Calculations on TaNb3Ru (Cm, no. 8) with PBEsol yield a volume of the unit cell (Z = 2) of 165.6 Å³ and a volume per atom of 16.56 Å³. Calculations on Li3Ti4Ir4CuSi4 (P-43m, no. 215) with r²SCAN yield a volume of the unit cell of 212.0 Å³, a number of atoms in the cell of 16 and a volume per atom of 13.25 Å³. Calculations on YZrN2 (R-3m, no. 166) with PBEsol yield a volume of the unit cell (hexagonal axes, 24 atoms) of 309.4 Å³. Calculations on In3Al2P3As2 (Cm, no. 8) with PET-OMat-S (machine-learned potential) yield a volume of the unit cell of 502.4 Å³, a number of formula units Z of 2 and a volume per atom of 25.12 Å³. With revTPSS, we obtain for HfC (P63mc) a volume of the unit cell of 113.8 Å³ and a number of formula units Z of 4. With HSE12, we obtain for InB4N3As2 (R3m) a volume of the unit cell (hexagonal axes, Z = 3) of 324.1 Å³. Calculations on Mg2ZnHg7S6Se4 (C2) with HSE06 yield a volume of the unit cell of 1042 Å³, a number of formula units Z of 2 and a volume per atom of 26.04 Å³. Calculations on CuSnO2 (P4mm, no. 99) with rev-vdW-DF2 yield a volume of the unit cell (4 atoms) of 62.17 Å³. With PBEsol, we obtain for Ta2NbCN2 (Pm, no. 6) a volume of the unit cell of 68.86 Å³, a number of atoms in the cell of 6 and a volume per atom of 11.48 Å³. With rigid-ion Morse (force field), we obtain for Ca2TiSnO6 (I4/m) a volume of the unit cell of 238.0 Å³ and a number of formula units Z of 2. With LDA, we obtain for CaSbS2F (P4/nmm, no. 129) a volume of the unit cell (10 atoms) of 194.0 Å³ and a volume per atom of 19.40 Å³. With LDA, we obtain for CoAgSn4 (P4/mmm, no. 123) a volume of the unit cell (Z = 1) of 127.1 Å³.